Calculated properties

Formula	Space group	Theory	Ni 3d projected DOS at the Fermi level (states/eV per Ni atom)	Rh 4d projected DOS at the Fermi level (states/eV per Rh atom)	Al 3p projected DOS at the Fermi level (states/eV per Al atom)
Ni-Rh-Al compound NiRh$_{14}$Al	P4/mmm, No. 123	r²SCAN	1.15	1.12	0.11